| Formula | Symmetry | Method | Density of states within about 0.4 eV of the Fermi level [states/eV per atom] |
|---|---|---|---|
| In5N2PAs2 | Cm | OFR2 | 0.101 |